Simulation summary

DFT-PBE predicts that ordered Ge1.5Si1.5N4 (space group No. 166) has a volume of the unit cell (hexagonal axes) of 390.5 Å³ and a number of atoms in the cell of 42.
DFT-r2SCAN predicts that Ir7 Os1 (space group No. 225) has a volume of the unit cell (Z = 4) of 453.4 Å³.
rVV10 predicts that Cu1 Pb1 Se1 Te1 (space group No. 31) has a volume of the unit cell of 232.7 Å³ and a number of formula units Z of 2.
r2SCAN+rVV10 gives Br3 Sb1 Y1 (space group No. 147) a volume of the unit cell (Z = 6) of 1051 Å³ and a volume per atom of 35.02 Å³.
DFT (LDA) gives Pt5 Y1 (space group No. 191) a volume of the unit cell (6 atoms) of 104.2 Å³.
DFT-r2SCAN gives Ta1 V1 W2 (space group No. 225) a volume of the unit cell of 250.6 Å³ and a number of formula units Z of 4.
PBE+D3(BJ) gives Mo1 Re1 S3 Te1 (space group No. 156) a volume of the unit cell of 110.4 Å³ and a number of formula units Z of 1.
DFT-r2SCAN predicts that As3 Ca1 Ni5 (space group No. 63) has a volume of the unit cell (Z = 4) of 521.6 Å³.
SevenNet-l3i5 (machine-learned potential) predicts that In4SiS4 (space group Cc) has a volume of the unit cell (36 atoms) of 971.2 Å³.
DFT-r2SCAN gives In7 Mg1 Zr2 (space group No. 123) a volume of the unit cell of 448.4 Å³ and a number of atoms in the cell of 20.
DFT-r2SCAN predicts that Be2 Cd5 S1 Te6 (space group No. 8) has a volume of the unit cell of 831.2 Å³ and a number of atoms in the cell of 28.
DFT-r2SCAN predicts that Ba1 Cu1 Ga3 N4 (space group No. 8) has a volume of the unit cell (18 atoms) of 232.7 Å³.